Simulation summary

orthorhombic Ag$_{5}$Ca$_{6}$In (Cmmm) / r²SCAN / V$_{zz}$ at the In nucleus: 4.90 ×10²¹ V/m² / asymmetry parameter η of the In EFG tensor: 0.11 / abs(C$_{Q}$) for In: 91.5 MHz / position of the highest-frequency peak in the indium NQR spectrum: 15.2 MHz
monoclinic Ca$_{3}$MoO$_{6}$ (P2$_{1}$/c) / r²SCAN / crystallographic density D$_{x}$: 4.06 g/cm³ / formation energy ΔE$_{cp}$ relative to the most competing phases: 8 meV/atom / cohesive energy: 5.83 eV/atom
tetragonal Ag$_{2}$CdO$_{4}$ (I4$_{1}$/amd), 300 K / r²SCAN / median v$_{g}$ of heat-carrying phonons along the direction of lowest κ: 1.3 km s⁻¹ / median τ$_{ph}$ (heat carriers, lowest-κ direction): 49 ps
orthorhombic Am$_{2}$CuKS$_{4}$ (Cmcm) / r²SCAN / calculated fundamental gap including spin–orbit effects: 0.00 eV
tetragonal Bi$_{2}$NTi$_{4}$ (I4/mmm) / r²SCAN / V$_{zz}$ at the Bi nucleus: -4.55 ×10²¹ V/m² / asymmetry parameter η of the Bi EFG tensor: 0.46 / abs(C$_{Q}$) for Bi: 46.5 MHz / position of the highest-frequency peak in the bismuth NQR spectrum: 7.61 MHz / V$_{zz}$ at the N nucleus: -1.99 ×10²¹ V/m² / asymmetry parameter η of the N EFG tensor: 0.00
orthorhombic Ga$_{2}$Rh$_{4}$Y (Pnma) / r²SCAN / d$_{NN}$(Rh–Ga): 2.40 Å / d$_{NN}$(Y–Rh): 2.78 Å
tetragonal PtSn$_{3}$Y (I4mm) / r²SCAN / yttrium 4d occupation number per atom: 2.0 / occupied Y 4d band centre relative to E$_{F}$: -2.67 eV / platinum 5d occupation number per atom: 9.0 / occupied Pt 5d band centre relative to E$_{F}$: -4.31 eV / tin 5s occupation number per atom: 1.5 / occupied Sn 5s band centre relative to E$_{F}$: -7.79 eV
orthorhombic SbTi$_{12}$Zn$_{3}$ (Pmmm) / r²SCAN / Ti 3d PDOS at E$_{F}$ (states/eV/Ti atom): 0.84 / Zn 3d PDOS at E$_{F}$ (states/eV/Zn atom): 0.020 / Sb 5s PDOS at E$_{F}$ (states/eV/Sb atom): 0.013 / Sb 5p PDOS at E$_{F}$ (states/eV/Sb atom): 0.13
YFe2Si2B (P4/mmm) / r²SCAN / g(E$_{F}$): 0.36 per eV per atom
Y3Sc2 (C2/c) / r²SCAN / average Y Bader charge: 0.36 e
rhombohedral GeRh$_{3}$Y$_{2}$ (R-3m), substitutional Si on the Ge site (Si$_{Ge}$), 1/4 substitution / BEEF-vdW (remark: doubtful: it includes the strain energy of another functional's geometry) / substitution energy E$_{sub}$: -0.5 eV
SrSnO3 (Imma), O migration by the vacancy mechanism, charge: -2, path: the easiest / r2SCAN on a learned potential's paths / E$_{mig}$: 0.68 eV
Ba2Al3Si2 (C2/m) / r²SCAN / elastic stiffness constant C$_{46}$: -7.9 GPa
monoclinic ordered Sr$_{0.5}$Ca$_{0.5}$O$_{2}$ (C2) / r²SCAN (remark: signs depend on the cell's orientation) / piezoelectric strain constant d34: -0.2 pC/N / piezoelectric strain constant d36: -1.0 pC/N
trigonal Cd$_{3}$Hg$_{2}$MgS$_{6}$ (P3m1), +1.6% axial strain in the [11-20] direction / GGA-PBEsol / calculated electronic band gap: 0.4 eV
TiTaVIr3Ge2Bi (Cm), (010) surface / r²SCAN / surface energy per unit area: 2.1 J/m2